Computed values

Crystal  Symmetry  Case  Theory  Remark  Emission bandwidth at 300 K for electron capture by a center of charge 0 [eV]
K3Na2SnP3  Cmce  K vacancy, site 16g at 0.17 0.23 0.82  r2SCAN+rVV10 with HSE06 band edges  further charges may be stable  0.32